First-principles data

YTiCo$_2$ [#123] by r2SCAN + SOC -> Co orbital moment for magnetization along the c axis 0.043 Bohr magnetons, orbital moment of Co for a-axis magnetisation 0.049 Bohr magnetons
γ-InSe [R3m] by r2SCAN+rVV10 -> modulus of elasticity in shear 16 GPa, Young's modulus 40 GPa
wurtzite GaN [P63mc], Zn on Ga's site by r2SCAN with HSE06 band edges (remark: further charges may be stable) -> unpaired electron count at charge 0 1, unpaired electron count at charge -1 0.00
Ni$_3$Bi$_2$S$_2$ [#166] by r²SCAN -> colour parameter L* 79, a* 0.00, yellowness (b*) 0.00, CIELAB chroma 0.00
GdFe$_{0.75}$Ti$_{0.25}$O$_3$ [#62], random substitutional alloy by r2SCAN+U -> E$_{mix}$ -27.3 meV/atom, alloy interaction parameter -0.729 eV per shared site, theoretical density 7.37 g/cc, excess volume relative to Vegard's law 0.4 %
I8BrCl3 [P1] by rVV10 -> theoretical energy band gap 1.16 eV
Cu$_2$GeTe$_4$ [#121] by r2SCAN+rVV10 -> Cu 3d projected DOS at the Fermi level (states/eV per Cu atom) 0.33, Ge 4s projected DOS at the Fermi level (states/eV per Ge atom) 0.023, Ge 4p projected DOS at the Fermi level (states/eV per Ge atom) 0.080, Te 5s projected DOS at the Fermi level (states/eV per Te atom) 0.009, Te 5p projected DOS at the Fermi level (states/eV per Te atom) 0.75
Ta4Ir5As5 [I-4], (120) surface by GGA-PBEsol -> specific surface energy 1.92 J m⁻²
a-(SiO$_2$)$_{0.851}$(P$_2$O$_5$)$_{0.149}$ by r²SCAN (remark: a learned potential made the glass) -> dielectric constant κ (static) 4.193
NaCrVO5 [C2/c] by r2SCAN+U -> ⟨μ$_{spin}$(Cr)⟩ including induced moments 2 Bohr magnetons
Sc$_4$RhPdGa$_2$ [#166] by r²SCAN -> Drude plasma energy ħΩ_p 4.78 eV, root mean square (RMS) electron velocity on the Fermi surface 5.42 ×10⁵ m/s, ρ$_{0λ}$ product 12.0 ×10⁻¹⁶ Ω m², smallest intraband plasma frequency 4.64 eV, largest principal value of ω$_p$ 4.85 eV, resistivity–mean free path product along the best axis 11.7 ×10⁻¹⁶ Ω m²
NaAu(SO$_4$)$_2$ [#14] by r²SCAN -> 1D u$_{rms}$(Na) at 0 K 0.085 Å, 1D u$_{rms}$(Au) at 0 K 0.035 Å, 1D u$_{rms}$(S) at 0 K 0.046 Å, 1D u$_{rms}$(O) at 0 K 0.066 Å
Bi$_4$GeTe$_6$S [#164] by HSE06 + SOC -> intrinsic Seebeck coefficient at 600 K with DOS scattering -72 uV/K, intrinsic Seebeck coefficient at 900 K with DOS scattering -74 uV/K
Al2VO5 [Cmcm], (001) surface, 14.3 Å film by r2SCAN+D3(BJ)-ATM -> electron work function 5.70 eV
I-42d CuAlS2(103) on I-42d CuInS2(103) by r2SCAN+rVV10 (remark: not checked against measurements) -> VBO (CuAlS$_2$ − CuInS$_2$) -0.22 eV, CBO (CuAlS$_2$ − CuInS$_2$) 1.67 eV
Cd$_4$TeSe$_2$S [#121], n-type conduction by r2SCAN + SOC -> Seebeck coefficient α for a doping density of 1e+18/cm³ at 600 K -304 uV/K, Seebeck coefficient α for a doping density of 1e+19/cm³ at 600 K -132 uV/K
MgMnO$_2$ [#59] by r2SCAN+U -> electron effective mass m$_n$* (density of states) 0.35 mₑ, N$_C$ (300 K) 5.1e+18 cm^-3, separation between the lowest conduction band and the next one of the same spin 1.41 eV, m$_h$* 2.5 mₑ, m*$_{DOS}$,h 5.2 mₑ, N$_V$ (300 K) 3e+20 cm^-3
LiYRhP [#216] by GGA-PBEsol (remark: without LO-TO splitting) -> highest phonon wavenumber at q = 0 (without LO–TO splitting) 358 cm^-1
ScF3 [Pm-3m], interstitial Li by DD-RSH-CAM (remark: further charges may be stable) -> trap level E$_t$ − E$_v$ (+1/0) 12.00 eV, donor ionization energy (+1/0) 2.09 eV
YPo [#225] by r2SCAN+rVV10 (remark: metallic, and in good metals electrons carry most of the heat) -> Pugh's ratio B/G 3.67, longitudinal sound velocity 3.21 km s⁻¹, speed of sound (transverse waves) 1.44 km s⁻¹, average sound velocity 1.62 km s⁻¹, T$_D$ 153 K, minimum lattice thermal conductivity 0.34 W/mK
LaCu$_6$Ge$_2$ [#123] by r²SCAN -> electron occupation of the 4s subshell per germanium atom 1.4, normalized first moment of the occupied Ge 4s projected density of states about E$_F$ -9.07 eV, electron occupation of the 4p subshell per germanium atom 3.2, normalized first moment of the occupied Ge 4p projected density of states about E$_F$ -3.36 eV
Ni$_2$PtCu [#139] by r²SCAN -> bare Drude plasma energy 5.48 eV, lowest principal unscreened plasma frequency 5.09 eV, plasmonic quality factor −ε$_1$/ε$_2$ at 633 nm 0.67, solar absorptance α$_s$ (opaque) 29 %, visible transmittance T$_{vis}$ at a film thickness of 10 nm 22 %, hyperbolic window width 0.00 eV
BaIn$_3$Ga [#107] by r²SCAN -> nearest-neighbour bond length d(In–Ga) 2.70 Å, nearest-neighbour bond length d(Ba–In) 3.71 Å
RbAgCoBr$_4$ [#11] by r2SCAN+U+rVV10 -> electron occupation of the 4p subshell per bromine atom 5.6, VBM-referenced center of mass of the occupied Br 4p partial DOS -2.04 eV